LaBi2O4Br (P4/mmm), on the lattice of YBi2O4Br / PBE0-1/3+SOC / theoretical lowest direct bandgap 3.964 eV